First-principles data

At the r2SCAN level, Mo2Co3Rh3 (Amm2, #38) shows a Mo–Co nearest-neighbor distance of 2.57 Å and a Mo–Rh nearest-neighbor distance of 2.58 Å.
At the r2SCAN level, CuCrHfS4 (Cm) shows a Cu–S nearest-neighbor distance of 2.20 Å, a Cr–S nearest-neighbor distance of 2.41 Å and a Hf–S nearest-neighbor distance of 2.50 Å.
At the r2SCAN level, ZrTi2Pd8 (C2/m, #12) shows a Ti–Pd nearest-neighbor distance of 2.61 Å and a Zr–Pd nearest-neighbor distance of 2.77 Å.
According to r2SCAN, Ca12Ni6In (Im-3, #204) has a Ni–Ni nearest-neighbor distance of 2.24 Å, a Ca–Ni nearest-neighbor distance of 2.84 Å and a Ca–In nearest-neighbor distance of 3.61 Å.
At the r2SCAN+rVV10 level, C20H20Cl14Hg3N4 (P-1, #2) shows a N–H nearest-neighbor distance of 1.03 Å, a H–C nearest-neighbor distance of 1.08 Å, a C–C nearest-neighbor distance of 1.37 Å, a C–Cl nearest-neighbor distance of 1.71 Å, a H–Cl nearest-neighbor distance of 1.98 Å and a Hg–Cl nearest-neighbor distance of 2.33 Å.
At the r2SCAN level, CuAg14Zn (Amm2, #38) shows a Cu–Ag nearest-neighbor distance of 2.78 Å, an Ag–Zn nearest-neighbor distance of 2.79 Å and an Ag–Ag nearest-neighbor distance of 2.84 Å.
According to r2SCAN+U, MnScIrO6 (P-31c) has an Ir–O nearest-neighbor distance of 1.96 Å, a Mn–O nearest-neighbor distance of 1.96 Å and a Sc–O nearest-neighbor distance of 2.07 Å.
According to r2SCAN, Ca3AtO6 (R-3, #148) has an At–O nearest-neighbor distance of 2.09 Å and a Ca–O nearest-neighbor distance of 2.30 Å.
According to r2SCAN, Lu3IrO7 (P2_1/m, #11) has an Ir–O nearest-neighbor distance of 1.89 Å and a Lu–O nearest-neighbor distance of 2.15 Å.
At the r2SCAN level, Nb6RhGa (Pm-3, #200) shows a Nb–Nb nearest-neighbor distance of 2.53 Å, a Nb–Rh nearest-neighbor distance of 2.87 Å and a Nb–Ga nearest-neighbor distance of 2.89 Å.
At the r2SCAN level, ScCu2 (I4/mmm, #139) shows a Cu–Cu nearest-neighbor distance of 2.63 Å and a Sc–Cu nearest-neighbor distance of 2.71 Å.
According to r2SCAN+rVV10, FrYbCl3 (Pm-3m, #221) has an Yb–Cl nearest-neighbor distance of 2.69 Å and a Fr–Cl nearest-neighbor distance of 3.81 Å.
At the r2SCAN level, W2Mn3Fe (P6_3/mmc, #194) shows a Mn–Mn nearest-neighbor distance of 2.35 Å, a Mn–Fe nearest-neighbor distance of 2.41 Å and a W–Mn nearest-neighbor distance of 2.80 Å.
According to r2SCAN, Pd4Cu2Ag (R-3m, #166) has a Pd–Cu nearest-neighbor distance of 2.61 Å and an Ag–Ag nearest-neighbor distance of 2.75 Å.
At the r2SCAN+rVV10 level, AgMg2GeSe4 (I-42m, #121) shows a Ge–Se nearest-neighbor distance of 2.53 Å, a Mg–Se nearest-neighbor distance of 2.57 Å and an Ag–Se nearest-neighbor distance of 2.64 Å.
According to r2SCAN, CaLaGa3OS6 (P2_1, #4) has a Ga–O nearest-neighbor distance of 1.88 Å, a Ga–S nearest-neighbor distance of 2.20 Å, a La–O nearest-neighbor distance of 2.50 Å and a Ca–O nearest-neighbor distance of 2.70 Å.
According to r2SCAN+rVV10, Na5Ce3Se8 (R-3m, #166) has a Ce–Se nearest-neighbor distance of 2.87 Å and a Na–Se nearest-neighbor distance of 2.97 Å.
According to r2SCAN, Ni2RhCu3 (P2_1/m, #11) has a Cu–Cu nearest-neighbor distance of 2.41 Å, a Ni–Cu nearest-neighbor distance of 2.43 Å and a Rh–Rh nearest-neighbor distance of 2.54 Å.
At the r2SCAN level, InTa3O9 (P2_1/m, #11) shows a Ta–O nearest-neighbor distance of 1.83 Å and an In–O nearest-neighbor distance of 2.18 Å.
At the r2SCAN+U level, MnV4O12 (C2, #5) shows a V–O nearest-neighbor distance of 1.59 Å and a Mn–O nearest-neighbor distance of 1.86 Å.
According to r2SCAN+rVV10, K2AgIrBr6 (R-3, #148) has an Ir–Br nearest-neighbor distance of 2.51 Å, an Ag–Br nearest-neighbor distance of 2.81 Å and a K–Br nearest-neighbor distance of 3.23 Å.
At the r2SCAN+U level, Ag2CuMnF8 (C2, #5) shows a Mn–F nearest-neighbor distance of 1.86 Å, a Cu–F nearest-neighbor distance of 1.92 Å and an Ag–F nearest-neighbor distance of 2.11 Å.
According to r2SCAN, ZrTiSi (I4/mmm, #139) has a Ti–Ti nearest-neighbor distance of 2.69 Å, a Ti–Si nearest-neighbor distance of 2.70 Å and a Zr–Si nearest-neighbor distance of 2.78 Å.
According to r2SCAN, V4GaSnC2 (P-6m2) has a V–C nearest-neighbor distance of 2.03 Å, a V–Ga nearest-neighbor distance of 2.69 Å and a V–Sn nearest-neighbor distance of 2.84 Å.
According to r2SCAN+rVV10, KMgAlBr6 (P-31c, #163) has an Al–Br nearest-neighbor distance of 2.51 Å, a Mg–Br nearest-neighbor distance of 2.66 Å and a K–Br nearest-neighbor distance of 3.21 Å.
According to r2SCAN, zinc nitride fluoride (Pna2_1, #33) has a Zn–N nearest-neighbor distance of 1.83 Å and a Zn–F nearest-neighbor distance of 2.00 Å.
According to r2SCAN, Pd5CuAg2 (I4/mmm) has a Pd–Ag nearest-neighbor distance of 2.71 Å, a Pd–Cu nearest-neighbor distance of 2.71 Å and a Pd–Pd nearest-neighbor distance of 2.71 Å.
At the r2SCAN level, Ca2LaSiN (P4/mmm, #123) shows a Ca–N nearest-neighbor distance of 2.40 Å, a La–N nearest-neighbor distance of 2.50 Å and a La–Si nearest-neighbor distance of 3.39 Å.
At the r2SCAN level, SrLaMgZn (F-43m, #216) shows a La–Mg nearest-neighbor distance of 3.41 Å, a Sr–Mg nearest-neighbor distance of 3.41 Å and a Sr–Zn nearest-neighbor distance of 3.41 Å.
According to r2SCAN+U+rVV10, Cs2AgCrI6 (Fm-3m, #225) has a Cr–I nearest-neighbor distance of 2.78 Å, an Ag–I nearest-neighbor distance of 2.97 Å and a Cs–I nearest-neighbor distance of 4.06 Å.
At the r2SCAN level, Sc3VC4 (Immm, #71) shows a C–C nearest-neighbor distance of 1.46 Å, a V–C nearest-neighbor distance of 2.14 Å and a Sc–C nearest-neighbor distance of 2.35 Å.
According to r2SCAN+rVV10, Ca4AsS2Br (I4/mmm) has a Ca–As nearest-neighbor distance of 2.79 Å, a Ca–Br nearest-neighbor distance of 2.90 Å and a Ca–S nearest-neighbor distance of 2.91 Å.